Task: estimate the r2SCAN+rVV10 result for BiHgSe in P-3m1.
Answer: unit-cell volume (6 atoms) 193.9 Å³